Simulation summary

Calculations on CuTiSbTe2 in P-3m1 with r²SCAN+D4 yield a calculated energy band gap of 0.00 eV. Calculations on RbKPdC2 in P3m1 with DFT-HSE06 yield a calculated energy band gap of 2.36 eV. Calculations on germanium diphosphide in I-42m, No. 121 with DFT-HSE06 yield a calculated energy band gap of 1.89 eV. Calculations on L11 PtCu in R-3m (+3% uniaxial strain along [0001]) with DFT-PBEsol yield a calculated energy band gap of 0.00 eV. With PBE0, we obtain for cadmium telluride a calculated energy band gap of 2.11 eV. When it is measured, the band gap is 1.5 eV (sphalerite, at Γ). Calculations on calcium cyanamide in R-3m, No. 166 (-0.75% biaxial strain in the (0001) plane) with DFT-PBE yield a calculated energy band gap of 3.76 eV. With r²SCAN+rVV10, we obtain for BaP3 in C2/m a calculated energy band gap of 0.76 eV. Calculations on (N3S4)(Br3) in P21/m, No. 11 with r²SCAN+D4 yield a calculated energy band gap of 1.18 eV. With r²SCAN+rVV10, we obtain for Tl2PtS2 in P31m, No. 157 a calculated energy band gap of 0.00 eV. Calculations on MoTc2Si in Fm-3m, No. 225 with DFT-PBE yield a calculated energy band gap of 0.00 eV. With DFT-HSE06, we obtain for Na2(BF4)(BH4) in Amm2, No. 38 a calculated energy band gap of 7.57 eV. With DFT-r2SCAN, we obtain for Ca3Al2Si4 in P-62m a calculated energy band gap of 0.00 eV. With DFT-r2SCAN, we obtain for W2NbC3 in P-6m2, No. 187 a calculated energy band gap of 0.00 eV. Calculations on SiCN in Pbcn, No. 60 with DFT-HSE06 yield a calculated energy band gap of 1.86 eV. Calculations on CsMnFeS3 in C2221, No. 20 with DFT-PBE yield a calculated energy band gap of 0.14 eV. With DFT-HSE06, we obtain for PbZn(BO3)Br in P3, No. 143 a calculated energy band gap of 4.93 eV. With GW (G0W0@PBE), we obtain for zinc-blende cadmium sulfide (at 6 GPa) a calculated energy band gap of 2.36 eV. In the lab, CdS (sphalerite, F-43m) at ambient pressure shows a band gap of 2.4 eV. With DFT-r2SCAN, we obtain for sodium auride in Fd-3m, No. 227 (on the lattice of NaIn) a calculated energy band gap of 0.00 eV. Calculations on Pd2Ga in Pnma, No. 62 with r²SCAN+rVV10 yield a calculated energy band gap of 0.00 eV. With HSE06@PBE, we obtain for CdSn2ZnO4 in Imm2, No. 44 a calculated energy band gap of 1.30 eV. With HSEsol, we obtain for AgGaTe2 in I-42d a calculated energy band gap of 1.21 eV. In the lab, AgGaTe2 (I-42d) shows a band gap of 1.32 eV (chalcopyrite, direct). Calculations on LuBC in Cmcm with DFT-PBE yield a calculated energy band gap of 0.00 eV. With DD-r²SCANH with spin-orbit coupling, we obtain for RbClO4 in P-3m1 a calculated energy band gap of 11.38 eV. Calculations on gallium phosphide with HSE06@PBE yield a calculated energy band gap of 2.24 eV. As measured, it has a band gap of 2.2 eV. With DFT-HSE06, we obtain for Ag3BiS3 in R3c, No. 161 a calculated energy band gap of 1.50 eV. With DFT-PBEsol, we obtain for MnFeAs in P-62m (-1% biaxial strain in the (0001) plane) a calculated energy band gap of 0.00 eV. With DFT-PBE, we obtain for β-lithium antimonide a calculated energy band gap of 0.70 eV. In the lab, it shows a band gap of 1.25 eV (β). Calculations on Cs3GaF6 in C2/m, No. 12 with DFT-HSE06 yield a calculated energy band gap of 8.28 eV. Calculations on SrPb2TeO6 in Fm-3m, No. 225 with r²SCANh yield a calculated energy band gap of 3.44 eV. With DD-r²SCANH with spin-orbit coupling, we obtain for NaGaTe2 in Fdd2, No. 43 a calculated energy band gap of 2.51 eV. With DFT-r2SCAN, we obtain for NaCl-type dysprosium monosulfide (remark: 4f levels left out) a calculated energy band gap of 0.00 eV. Calculations on Cs2LiAuO2 in Fmmm with DFT-HSE06 yield a calculated energy band gap of 2.93 eV.